Computed values

[r2SCAN] Fe6PdNi5 in Cmmm, neutral vacant Fe site (VFe) (next to 4 Fe, 6 Ni and 2 Pd), 36-atom cell, μi = μi(pure element): formation enthalpy = 1.7 eV